Calculated properties

PbLaO$_2$Br [Cmcm] by G0W0@r²SCAN → calculated G₀W₀ quasiparticle band gap 4.38 eV
TbPtAs [P6$_3$mc] by DFT (r2SCAN) → mass density 11.71 g/cm^3, energy above the lowest-energy combination of other phases 14 meV per atom, DOS at E$_F$ 0.21 per eV per atom
AuI2Cl [C2/m] by r²SCAN+rVV10 → cell volume per atom 35.9 Å³/atom
BaZn$_3$Ge [I4mm] by DFT (r2SCAN) → mass density 6.26 g/cm^3, energy above the lowest-energy combination of other phases 54 meV per atom, cohesive energy 2.42 eV/atom, DOS at E$_F$ 0.36 per eV per atom